Calculated properties

compound & symmetry & system & theory & remark & result \\
\hline
Ba2B4Se13 & P2_1/c & F_Se, site 4e at 0.46 0.23 0.94 & r2SCAN with HSE06 band edges & - & transition level above valence band (0/-1) 0.90 eV; transition level below conduction band (0/-1) 1.35 eV \\
ferroelectric orthorhombic hafnia & - & Ta_Hf-Sr_Hf & r²SCAN & the host may rearrange around Sr_Hf–Ta_Hf(+1) & transition level above valence band (+1/-1) 0.22 eV \\
rhombohedral BiAlO3 & - & Bi on Al's site & r2SCAN with HSE06 band edges & further charges may be stable & transition level above valence band (+2/0) 2.36 eV; transition level below conduction band (+2/0) 1.78 eV \\
monoclinic ZrO2 & P21/c & C on O's site next to Ca on Zr's site & PBE0 & the host may rearrange around C_O–Ca_Zr(+1) & transition level above valence band (+1/-1) 3.83 eV \\
Ge2P2S6 & Pc & V_P, site 2a at 0.83 0.14 0.23 & HSE & further charges may be stable & transition level above valence band (+3/+1) 0.40 eV; transition level below conduction band (+3/+1) 2.49 eV; transition level above valence band (+1/-1) 1.18 eV; transition level below conduction band (+1/-1) 1.71 eV; transition level above valence band (-1/-3) 1.83 eV; transition level below conduction band (-1/-3) 1.06 eV \\
wurtzite CdSe & P63mc & interstitial H & HSE & - & transition level above valence band (+1/0) 1.57 eV; transition level below conduction band (+1/0) 0.02 eV \\
GaTeCl & Pnnm & V_Te & HSE & - & transition level above valence band (+2/0) 0.90 eV; transition level below conduction band (+2/0) 2.13 eV; transition level above valence band (0/-2) 2.39 eV; transition level below conduction band (0/-2) 0.64 eV \\
Cd3O2S & Cc & In_Cd, site 4a at 0 0.08 0 & r2SCAN with HSE06 band edges & further charges may be stable; Its formation energy is below zero at every Fermi level, so either the crystal takes up this defect in bulk, or a competing phase that would limit it isn't listed & transition level above valence band (+1/0) 1.13 eV; transition level below conduction band (+1/0) 0.01 eV \\